formula	space group	method	hole effective mass (harmonic mean over directions) [m0]	largest local magnetic moment (spin contribution) [Bohr magnetons]
Mn3CdO4	R-3m	HSE06	0.914	4.285